* GeORb2SSe (C2/m, no. 12): r2SCAN+rVV10 unit cell volume 691.2 Å³, number of atoms in the cell 24
* gamma′-AlPt3: vdW-DF2 volume of the conventional unit cell (4 atoms) 66.43 Å³
* Au2Cu2SbSn (I4mm, no. 107): SOGGA11 cell volume V 225.1 Å³, number of atoms in the cell 12
* NiO4Se2Ta2 (Pmm2, no. 25): r2SCAN+rVV10 cell volume 1081 Å³, number of atoms in the cell 72
* Al2Co3Ga2Mn (P4mm, no. 99): DFT-PBEsol unit cell volume 186.5 Å³, number of formula units Z 2
* SnCdSe2 (Pmmn): rVV10 unit cell volume 236.1 Å³, number of formula units Z 2
* AuSiTa2 (P4/mmm, no. 123): rSCAN cell volume V (Z = 1) 64.75 Å³
* Rb2Sn2O3 (R-3m): PBE+D3(BJ) conventional cell volume (hexagonal axes) 488.2 Å³, number of formula units Z 3
* C2Na2 (Immm, no. 71): DFT (r2SCAN) unit-cell volume (Z = 2) 140.7 Å³
* Cu3Sn (P6_3/mmc, no. 194): PET-MAD-S 1.6 (machine-learned potential) conventional cell volume 112.5 Å³, number of atoms in the cell 8
* In2Mg7 (C2/m, no. 12): DFT (r2SCAN) cell volume V 403.6 Å³, number of atoms in the cell 18
* HRhS2 (Pmn2_1, no. 31): rev-vdW-DF2 unit cell volume 126.5 Å³, number of atoms in the cell 8